Formula; Space group; Case; Method; Remark; Transverse speed of sound in a polycrystal [km/s]; Elastic Debye temperature [K]
MnFe₈Ru₃Pd₄ intermetallic; P4mm; -; GGA-PBEsol; doubtful; 3.368; 481.9
lithium aluminum titanium selenide (LiAlTiSe₄); I4̄; -; GGA-PBEsol; -; 1.636; 185.6
vanadium molybdenum carbide (V₃MoC₄); Imma; -; MACE-MPA-0 (machine-learned potential); -; 5.271; 828.8
Sr4Mg4GaSn3; Pm; -; PET-OMat-S (machine-learned potential); -; 2.328; 248.5
uranium tin sulfide (USnS); P4/nmm; -; GGA-PBEsol; -; 2.388; 284.2
Ca₄AsSeSCl; I4̄m2; -; MACE-MPA-0 (machine-learned potential); -; 3.155; 352.7
PdAg intermetallic; P2₁/m; on the lattice of AuAg; r²SCAN; -; 1.638; 211.7